According to rev-vdW-DF2, a nanosheet of GaTeSiAs (parallel bilayer, Te-on-Te stacking) has a bilayer E$_{bind}$ per unit area of 0.279 J/m^2.